Simulation summary

Sb2Sn2Zn (space group C2, No. 5) / r2SCAN+rVV10 / cell volume V (60 atoms) 1908 Å³
Pb2SnGeF8 (space group P4mm) / r2SCAN+rVV10 / unit cell volume 180.6 Å³ / number of formula units Z 1
GaHPbSn (space group P3m1, No. 156) / r2SCAN / cell volume V 85.80 Å³ / number of formula units Z 1
CdN2W (space group P63/mmc, No. 194) / r2SCAN / conventional cell volume (Z = 2) 90.56 Å³
Gd6O7Se2 (space group P-3m1, No. 164) / PBE / unit cell volume 253.7 Å³ / number of atoms in the cell 15
trigonal Se (space group P3221) / PBE+D3(BJ) / unit-cell volume 73.15 Å³ / number of atoms in the cell 3
La3PSb (space group Pnma, No. 62) / r2SCAN+rVV10 / cell volume V 612.4 Å³ / number of atoms in the cell 20 / volume per atom 30.62 Å³
Gd2O5V (space group Pnma, No. 62) / r2SCAN+U / unit cell volume (Z = 4) 440.0 Å³
InLaTe2 (space group Pmmn, No. 59) / HSE06 / unit cell volume 250.2 Å³ / number of atoms in the cell 8
AgBr5ClCs2Pb (space group I4mm, No. 107) / HSE03 / volume of the conventional unit cell (Z = 2) 709.5 Å³ / volume per atom 35.48 Å³
Cd7Ga5N12Zr20 (space group P3m1, No. 156) / r2SCAN / volume of the unit cell 714.6 Å³ / number of formula units Z 1
Ge4Ni3Pt (space group P4/mmm, No. 123) / PBEsol / unit cell volume 106.8 Å³ / number of formula units Z 1 / volume per atom 13.35 Å³
C2NbW (space group P4/mmm, No. 123) / PBEsol / unit cell volume (Z = 1) 42.39 Å³
Sn2TaTi3 (space group P-3m1, No. 164) / PET-OMAD-S (machine-learned potential) / conventional cell volume 106.2 Å³ / number of formula units Z 1 / volume per atom 17.71 Å³
CoRuY4 (space group I422, No. 97) / MACE-MPA-0 (machine-learned potential) / unit-cell volume 287.0 Å³ / number of atoms in the cell 12
BiLa3Ni (space group Pnma, No. 62) / r2SCAN / unit-cell volume 624.6 Å³ / number of formula units Z 4
B-type O3Sc2 / r2SCAN+D3(BJ) / cell volume V (30 atoms) 328.9 Å³
beta-Br3CsPb / PET-MAD-S 1.6 (machine-learned potential) / volume of the unit cell 406.6 Å³ / number of atoms in the cell 10
O8Si3Zn2 (space group P4332, No. 212) / r2SCAN / unit cell volume 495.6 Å³ / number of atoms in the cell 52
CCr4Cu2N (space group Pmm2, No. 25) / PBEsol / unit-cell volume 81.15 Å³ / number of atoms in the cell 8
Ge6HfNi6 (space group P6/mmm, No. 191) / PBEsol / cell volume (13 atoms) 169.9 Å³
AlGaIn2N8Sc4 (space group Fmm2, No. 42) / r2SCAN / unit-cell volume 716.5 Å³ / number of formula units Z 4
Mg4TaNbN6 (space group Cm) / PBEsol / unit cell volume 313.8 Å³ / number of atoms in the cell 24
RbGe4Nb16Te16 (space group Pm) / r2SCAN+rVV10 / unit-cell volume (Z = 1) 1016 Å³ / volume per atom 27.47 Å³